Computed values

## Hf4AlSnC2 in P-6m2, #187
r²SCAN results
elastic constant C11: 292 GPa
elastic constant C12: 70.7 GPa
elastic constant C13: 80.7 GPa
elastic constant C33: 275 GPa
elastic constant C44: 108 GPa

## ScPdAu6 in C2/m
r²SCAN results
elastic constant C44: 27.4 GPa
elastic constant C55: 29.3 GPa
elastic constant C66: 49.5 GPa
elastic constant C15: -13.3 GPa
elastic constant C25: 8.0 GPa
elastic constant C35: 17.2 GPa

## HfPd3 in Pm-3m, #221
r²SCAN results
elastic constant C11: 292 GPa
elastic constant C12: 149 GPa
elastic constant C44: 107 GPa

## RuPd4Zn5 in Pmmm, #47
r²SCAN results
elastic constant C44: 96.7 GPa
elastic constant C55: 74.7 GPa
elastic constant C66: 96.1 GPa

## TiVMn2As4 in P2/m
r²SCAN results
elastic constant C44: 47.3 GPa
elastic constant C55: 84.6 GPa
elastic constant C66: 89.8 GPa
elastic constant C15: 0.8 GPa
elastic constant C25: 1.0 GPa
elastic constant C35: 2.0 GPa

## TiPdAu4 in C2/m, #12
r²SCAN results
elastic constant C11: 244 GPa
elastic constant C12: 136 GPa
elastic constant C13: 133 GPa
elastic constant C22: 235 GPa
elastic constant C23: 126 GPa
elastic constant C33: 262 GPa

## La2Mg4PdAg in Amm2, #38
r²SCAN results
elastic constant C44: 24.6 GPa
elastic constant C55: 27.4 GPa
elastic constant C66: 45.3 GPa

## Ca2Mg4Zn3 in C2/m, #12
r²SCAN results
elastic constant C46: 4.7 GPa

## La7NiRh4 in Cm, #8
r²SCAN results
elastic constant C11: 85.5 GPa
elastic constant C12: 49.5 GPa
elastic constant C13: 38.7 GPa
elastic constant C22: 88.7 GPa
elastic constant C23: 39.4 GPa
elastic constant C33: 77.9 GPa

## manganese(IV) sulfate in R3, #146
r²SCAN+U results
elastic constant C11: 90.8 GPa
elastic constant C12: 26.4 GPa
elastic constant C13: 39.6 GPa
elastic constant C33: 87.7 GPa
elastic constant C44: 41.1 GPa
elastic constant C14: -6.6 GPa

## LaRh2P2 in I4/mmm, #139
r²SCAN results
elastic constant C11: 248 GPa
elastic constant C12: 107 GPa
elastic constant C13: 120 GPa
elastic constant C33: 268 GPa
elastic constant C44: 77.9 GPa
elastic constant C66: 71.2 GPa

## CaLa2NbO6 in R-3, #148
r²SCAN results
elastic constant C15: -14.4 GPa